Calculated properties

formula  symmetry  theory  cell volume V [Å³]  number of formula units Z
Mg2Si2P3Sb  C2  MS1  367.4  2